Calculated properties

LiBiPd2O4 (P4/nmm) was studied in DFT-r2SCAN, where its Cv (T = 50 K) equals 29.6 J/(mol K), its Cv (T = 100 K) equals 63.2 J/(mol K), its Cv (T = 200 K) equals 120.8 J/(mol K), its Cv (T = 298 K) equals 153.6 J/(mol K), its Cv (T = 600 K) equals 185.6 J/(mol K) and its Cv (T = 1000 K) equals 194.4 J/(mol K).